First-principles data

amorphous O0.4545Si0.3636N0.1818, copper substitutional on silicon (CuSi), site-averaged / hybrid DFT (HSE06) (remark: this method failed its lab check in oxides; a learned potential made the glass; HSE06 spreads holes too much in silica; only 1 of 6 sites gave a value) / effective correlation energy U (charge -1): 1.19 eV
amorphous O0.6667Hf0.3333, thallium substitutional on hafnium (TlHf), site-averaged / hybrid DFT (HSE06) (remark: this method failed its lab check; a learned potential made the glass) / effective correlation energy U (charge -2): -1.07 eV
amorphous SiO2, interstitial Zn, mean over sites / hybrid DFT (HSE06) (remark: this method failed its lab check; a learned potential made the glass; HSE06 spreads holes too much in silica) / effective correlation energy U (charge +1): 0.56 eV